According to DFT (r2SCAN), tetragonal H6K2N3Na in P4_2/m, No. 84 has a phonon entropy at 50 K of 24 J/(mol K), a phonon entropy at 100 K of 76 J/(mol K), a phonon entropy at 200 K of 172 J/(mol K), a phonon entropy at 298 K of 244 J/(mol K), a phonon entropy at 600 K of 391 J/(mol K) and a phonon entropy at 1000 K of 511 J/(mol K).